According to PET-OMat-S+D3(BJ) (machine-learned potential), Cs₂Li₄Br₅Cl (I-42m) has a unit cell volume of 675.8 Å³ and a number of atoms in the cell of 24.
According to PET-OMat-S (machine-learned potential), SrGaSiH (P3m1) has a volume of the conventional unit cell of 75.79 Å³, a number of formula units Z of 1 and a volume per atom of 18.95 Å³.
According to MACE-MPA-0 (machine-learned potential), PtCo₃Pd (Imm2) has a unit cell volume of 130.5 Å³ and a number of formula units Z of 2.
According to r²SCAN, Rb₂TiSi₆O₁₅ (Cc) has a cell volume (Z = 4) of 1369 Å³.
According to GGA-PBEsol, Cr₂TiHf₂N₅ (Imm2) has a unit cell volume (Z = 2) of 197.0 Å³ and a volume per atom of 9.848 Å³.
At the GFN1-xTB (tight binding) level, WMo₃S₈ (P6₃/mmc) (remark: doubtful: it relaxed to a cell whose proportions differ from the given one's by over 8%) shows a unit-cell volume of 421.8 Å³ and a number of formula units Z of 2.
According to PET-OMat-S (machine-learned potential), Sc4InAlN6 (C2/m) has a volume of the unit cell of 270.9 Å³ and a number of atoms in the cell of 24.
According to DFT-LDA, Rb₂TeBr₄I₂ (I4/m) has a unit-cell volume (Z = 2) of 590.4 Å³.
At the r2SCANh level, Be₂C (Fm-3m) shows a unit-cell volume (12 atoms) of 80.28 Å³ and a volume per atom of 6.690 Å³.
At the r²SCAN level, Al₃AsSb₂ (Imm2) shows a conventional cell volume (12 atoms) of 326.0 Å³ and a volume per atom of 27.17 Å³.
At the r²SCAN level, FeAl₃Si₂ (I4cm) shows a unit cell volume of 343.0 Å³ and a number of formula units Z of 4.
At the MACE-MPA-0 (machine-learned potential) level, Cd2HgZn2Te5 (Cm) shows a conventional cell volume of 677.3 Å³ and a number of formula units Z of 2.
At the PBE+D3 level, P2O2F4 (P21/m) shows a conventional cell volume of 265.1 Å³ and a number of atoms in the cell of 16.
According to MACE-MPA-0 (machine-learned potential), In₃GaNAs₃ (R3m) has a volume of the conventional unit cell (hexagonal axes, 24 atoms) of 600.6 Å³ and a volume per atom of 25.03 Å³.
At the r²SCAN level, RbPmF₄ (P4/mmm) shows a conventional cell volume of 103.4 Å³ and a number of atoms in the cell of 6.
At the r²SCAN level, MgAu₆Ga (P4/mmm) shows a cell volume (8 atoms) of 138.1 Å³ and a volume per atom of 17.26 Å³.